First-principles data

Hf2V3Os (space group R-3m, no. 166) | DFT (r2SCAN) | unit cell volume (hexagonal axes, 18 atoms): 290.5 Å³
Tm3MgIr4 (space group R-3m, no. 166) | DFT (r2SCAN) | unit cell volume (hexagonal axes, 24 atoms): 429.8 Å³